With GGA-PBEsol, we obtain for Nb3GeO6 (space group P6322, no. 182) a volume of the conventional unit cell (Z = 2) of 259.7 Å³ and a volume per atom of 12.98 Å³.

With GGA-PBE, we obtain for CaNiF3 (space group Pm-3m, no. 221) a volume of the unit cell (5 atoms) of 69.71 Å³ and a volume per atom of 13.94 Å³.

With r2SCAN+rVV10, we obtain for C8H9F2N3O4 (space group P21, no. 4) a conventional cell volume (52 atoms) of 452.4 Å³.

Calculations on ordered MgS0.8Te0.2 (space group I-4, no. 82) with DFT-LDA yield a volume of the conventional unit cell (20 atoms) of 482.4 Å³.

With GGA-PBEsol, we obtain for hcp La (space group P63/mmc, no. 194) a volume of the conventional unit cell (2 atoms) of 68.97 Å³ and a volume per atom of 34.48 Å³.

With r2SCAN meta-GGA, we obtain for ZrTiCr2Ge2 (space group P21/m, no. 11) a conventional cell volume of 195.0 Å³ and a number of formula units Z of 2.

Calculations on FeIr2 (space group C2/m, no. 12) with r2SCAN meta-GGA (remark: not the ground state; doubtful) yield a cell volume of 163.9 Å³ and a number of atoms in the cell of 12.

Calculations on ThSnI6 (space group P-31c, no. 163) with r2SCAN meta-GGA yield a cell volume V of 725.1 Å³, a number of formula units Z of 2 and a volume per atom of 45.32 Å³.

With GGA-PBE, we obtain for GdHf2Ge2 (space group I4/mmm) a cell volume (10 atoms) of 218.9 Å³.

With r2SCAN+rVV10, we obtain for KGaI2Br2 (space group Cc, no. 9) a cell volume (Z = 4) of 929.0 Å³.

With r2SCAN+rVV10, we obtain for Zr2Ni3Si (space group P63/mmc, no. 194) a volume of the unit cell of 166.3 Å³ and a number of formula units Z of 2.

Calculations on FeCoNi2B2 (space group Fmm2, no. 42) with GGA-PBE yield a conventional cell volume of 213.4 Å³, a number of formula units Z of 4 and a volume per atom of 8.892 Å³.

Calculations on SnPbGe2 (space group Pmc21, no. 26) with GGA-PBEsol yield a conventional cell volume (Z = 2) of 239.8 Å³.

Calculations on CoPtNi2 (space group I4/mmm, no. 139) with GGA-PBEsol yield a conventional cell volume of 93.62 Å³ and a number of atoms in the cell of 8.

With MACE-MPA-0 (machine-learned potential), we obtain for CaCO3 (space group Ama2, no. 40) a volume of the conventional unit cell (Z = 4) of 256.9 Å³.

With PET-OMat-S (machine-learned potential), we obtain for CaN6 (space group P21/m) a volume of the unit cell of 205.6 Å³ and a number of atoms in the cell of 14.

Calculations on TiNb4S8 (space group R3m) with r2SCAN meta-GGA yield a unit-cell volume (hexagonal axes) of 702.8 Å³ and a number of atoms in the cell of 39.

With rev-vdW-DF2, we obtain for WS2 (space group P63mc) a cell volume (Z = 2) of 107.1 Å³ and a volume per atom of 17.84 Å³.

Calculations on BaAu2Sn2 (space group P4/nmm) with r2SCAN meta-GGA yield a unit cell volume (Z = 2) of 263.5 Å³.

Calculations on TiNb10 (space group C2/m, no. 12) with MACE-MPA-0 (machine-learned potential) yield a unit cell volume of 399.5 Å³ and a number of atoms in the cell of 22.

Calculations on AsOBr (space group P21, no. 4) with r2SCAN+rVV10 yield a unit cell volume (Z = 2) of 140.9 Å³.

Calculations on NbRu2Li (space group Fm-3m, no. 225) with optPBE-vdW yield a cell volume of 229.6 Å³ and a number of formula units Z of 4.

With r2SCAN meta-GGA, we obtain for Ag2Mg2SiO5 (space group I4/mcm) a unit cell volume (40 atoms) of 468.0 Å³.

Calculations on ZnSc2O4 (space group C2/m, no. 12) with r2SCANh yield a volume of the conventional unit cell of 327.0 Å³, a number of atoms in the cell of 28 and a volume per atom of 11.68 Å³.